1. Ge3Si (P-4m2): DFT-LDA conventional cell volume 84.75 Å³, number of formula units Z 1